formula; space group; system; functional; CBM depth below vacuum [eV]
ordered In0.125Al0.875N; Cm; (001) facet, outermost layer Al2N, subsurface N, from the bulk band edges; HSE; 2.2
MnCr2Se4; C2/m; (20-1) surface, ending in Se over Cr, from the bulk band edges; r²SCAN; 4.6
pyrite-type osmium disulfide; -; (111) facet, outermost layer 3 S, subsurface S, from the bulk band edges; r²SCAN; 6.2
AgCd2InSe4; I-42m; (001) surface, ending in half a plane of Cd over 2 Se, from the bulk band edges; r2SCAN+rVV10; 4.8